First-principles data

a-SnO2-ZnO-WO3 (molar ratio 48:34:18) by r2SCAN+rVV10 (remark: a learned potential made the glass) → 300 K min. thermal conductivity (Cahill-Pohl) 0.85 W/(m·K), high-temperature minimum thermal conductivity (Cahill model) 0.94 W/(m·K), vL 4.54 km s⁻¹, vT 2.37 km s⁻¹
a-Te51Si49 by r2SCAN+rVV10 (remark: a learned potential made the glass; its conductivities tend to be high) → 300 K min. thermal conductivity (Cahill-Pohl) 0.33 W/(m·K), high-temperature minimum thermal conductivity (Cahill model) 0.33 W/(m·K), vL 2.85 km s⁻¹, vT 1.61 km s⁻¹
a-Si74N17O9 (2.383 g/cc) by r2SCAN+rVV10 (remark: a learned potential made the glass) → 300 K min. thermal conductivity (Cahill-Pohl) 1.1 W/(m·K), high-temperature minimum thermal conductivity (Cahill model) 1.4 W/(m·K), vL 7.81 km s⁻¹, vT 4.58 km s⁻¹
a-Al2O3-Sc2O3 (molar ratio 75:25) by r2SCAN+rVV10 (remark: a learned potential made the glass) → 300 K min. thermal conductivity (Cahill-Pohl) 1.4 W/(m·K), high-temperature minimum thermal conductivity (Cahill model) 1.8 W/(m·K), vL 7.75 km s⁻¹, vT 4.14 km s⁻¹
a-SiO2-Al2O3 (molar ratio 93:7) by r2SCAN+rVV10 (remark: a learned potential made the glass; the cells have voids) → 300 K min. thermal conductivity (Cahill-Pohl) 1.1 W/(m·K), high-temperature minimum thermal conductivity (Cahill model) 1.2 W/(m·K), vL 6.00 km s⁻¹, vT 3.65 km s⁻¹
amorphous Ta52Ga26Ti22 oxide by r2SCAN+rVV10 (remark: a learned potential made the glass) → 300 K min. thermal conductivity (Cahill-Pohl) 0.84 W/(m·K), high-temperature minimum thermal conductivity (Cahill model) 0.91 W/(m·K), vL 4.31 km s⁻¹, vT 2.38 km s⁻¹
amorphous La83Zr17 oxide by r2SCAN+rVV10 (remark: a learned potential made the glass) → 300 K min. thermal conductivity (Cahill-Pohl) 0.75 W/(m·K), high-temperature minimum thermal conductivity (Cahill model) 0.81 W/(m·K), vL 4.65 km s⁻¹, vT 2.33 km s⁻¹
Hf–La–O–N glass (34.8 at.% Hf, 2.6 at.% La, 40.7 at.% O and 21.9 at.% N) by r2SCAN+rVV10 (remark: a learned potential made the glass) → 300 K min. thermal conductivity (Cahill-Pohl) 0.89 W/(m·K), high-temperature minimum thermal conductivity (Cahill model) 0.99 W/(m·K), vL 4.86 km s⁻¹, vT 2.47 km s⁻¹
a-ZrO2-Ta2O5-TiO2-Al2O3 (molar ratio 59.9:11.4:20.4:8.4) by r2SCAN+rVV10 (remark: a learned potential made the glass) → 300 K min. thermal conductivity (Cahill-Pohl) 1.1 W/(m·K), high-temperature minimum thermal conductivity (Cahill model) 1.2 W/(m·K), vL 5.65 km s⁻¹, vT 2.97 km s⁻¹
amorphous Ge50Si11Se39 by r2SCAN+rVV10 (remark: a learned potential made the glass; its conductivities tend to be high) → 300 K min. thermal conductivity (Cahill-Pohl) 0.44 W/(m·K), high-temperature minimum thermal conductivity (Cahill model) 0.45 W/(m·K), vL 3.34 km s⁻¹, vT 1.88 km s⁻¹
amorphous Hf62Si27Zr11 oxide by r2SCAN+rVV10 (remark: a learned potential made the glass) → 300 K min. thermal conductivity (Cahill-Pohl) 0.89 W/(m·K), high-temperature minimum thermal conductivity (Cahill model) 0.98 W/(m·K), vL 4.62 km s⁻¹, vT 2.52 km s⁻¹
amorphous Si62Al18P13Mg7 oxide by r2SCAN+rVV10 (remark: a learned potential made the glass) → 300 K min. thermal conductivity (Cahill-Pohl) 1.0 W/(m·K), high-temperature minimum thermal conductivity (Cahill model) 1.2 W/(m·K), vL 5.80 km s⁻¹, vT 3.44 km s⁻¹